Computed values

| compound | space group | functional | result |
|---|---|---|---|
| RuIr2 | I4/mmm | r2SCAN | unscreened plasma energy of the conduction electrons 9.26 eV; lowest unscreened intraband plasma energy over electric-field directions 8.28 eV; −ε_1/ε_2 at 633 nm 0.59; solar energy absorption of an opaque layer 21 %; visible transmittance T_vis at a film thickness of 10 nm 8 %; width of the hyperbolic region 0.00 eV |
| Sc2TeSe | P63/mmc | r2SCAN | unscreened plasma energy of the conduction electrons 2.32 eV; lowest unscreened intraband plasma energy over electric-field directions 1.56 eV; lowest bulk plasmon energy 17.94 eV; −ε_1/ε_2 at 633 nm 0.51; solar energy absorption of an opaque layer 49 %; visible transmittance T_vis at a film thickness of 10 nm 54 % |
| VCoIr | P6_3/mmc, hexagonal | r2SCAN | unscreened plasma energy of the conduction electrons 3.02 eV; lowest unscreened intraband plasma energy over electric-field directions 2.44 eV; lowest bulk plasmon energy 13.65 eV; solar energy absorption of an opaque layer 37 %; visible transmittance T_vis at a film thickness of 10 nm 8 %; width of the hyperbolic region 0.00 eV |
| Pd8Cu2Al | C2/m | r2SCAN | unscreened plasma energy of the conduction electrons 4.18 eV; lowest unscreened intraband plasma energy over electric-field directions 3.59 eV; −ε_1/ε_2 at 633 nm 0.53; solar energy absorption of an opaque layer 32 %; visible transmittance T_vis at a film thickness of 10 nm 24 %; width of the hyperbolic region 0.00 eV |
| Nb5Zn | P4/mmm, tetragonal | r2SCAN | unscreened plasma energy of the conduction electrons 5.48 eV; lowest unscreened intraband plasma energy over electric-field directions 4.28 eV; lowest bulk plasmon energy 11.09 eV; −ε_1/ε_2 at 633 nm 0.30; solar energy absorption of an opaque layer 33 %; visible transmittance T_vis at a film thickness of 10 nm 18 % |
| Fe2VGa | P4/mmm, tetragonal | r2SCAN | unscreened plasma energy of the conduction electrons 1.99 eV; lowest bulk plasmon energy 17.40 eV; solar energy absorption of an opaque layer 41 %; visible transmittance T_vis at a film thickness of 10 nm 15 %; mean ε2 over 800–2500 nm (interband only, no Drude term) 41 |
| K3Au2 | Immm | r2SCAN | unscreened plasma energy of the conduction electrons 2.74 eV; lowest unscreened intraband plasma energy over electric-field directions 2.36 eV; lowest bulk plasmon energy 6.53 eV; solar energy absorption of an opaque layer 66 %; width of the hyperbolic region 0.00 eV |
| PdPtAgIn | F-43m, cubic | r2SCAN | unscreened plasma energy of the conduction electrons 7.23 eV; −ε_1/ε_2 at 633 nm 0.65; solar energy absorption of an opaque layer 30 %; visible transmittance T_vis at a film thickness of 10 nm 38 %; mean ε2 over 800–2500 nm (interband only, no Drude term) 15 |
| Cu2Au6Zn | C2/m | r2SCAN | unscreened plasma energy of the conduction electrons 7.52 eV; lowest unscreened intraband plasma energy over electric-field directions 6.52 eV; −ε_1/ε_2 at 633 nm 2.3; solar energy absorption of an opaque layer 21 %; visible transmittance T_vis at a film thickness of 10 nm 46 %; width of the hyperbolic region 0.00 eV |
| LaYCu2Bi4 | P4mm | r²SCAN+rVV10 | unscreened plasma energy of the conduction electrons 4.96 eV; lowest unscreened intraband plasma energy over electric-field directions 2.48 eV; lowest bulk plasmon energy 13.60 eV; solar energy absorption of an opaque layer 43 %; visible transmittance T_vis at a film thickness of 10 nm 21 %; width of the hyperbolic region 0.00 eV |
| La2Mg15In2 | R-3m, rhombohedral | r2SCAN | unscreened plasma energy of the conduction electrons 3.01 eV; lowest bulk plasmon energy 10.85 eV; −ε_1/ε_2 at 633 nm 0.86; solar energy absorption of an opaque layer 28 %; visible transmittance T_vis at a film thickness of 10 nm 19 %; width of the hyperbolic region 0.00 eV |
| La3Au4In4 | Immm, orthorhombic | r2SCAN | unscreened plasma energy of the conduction electrons 3.22 eV; lowest unscreened intraband plasma energy over electric-field directions 2.70 eV; lowest bulk plasmon energy 11.81 eV; solar energy absorption of an opaque layer 41 %; visible transmittance T_vis at a film thickness of 10 nm 22 %; width of the hyperbolic region 0.00 eV |